Formula	Symmetry	Method	Index of refraction for a-polarized light (589 nm)	Refractive index for 589 nm light polarised parallel to the b-axis	Index of refraction for c-polarized light (589 nm)
orthorhombic Nd4N2Te3	Pnma	r2SCAN+rVV10 shifted to the HSE06 gap	3.13	3.64	3.25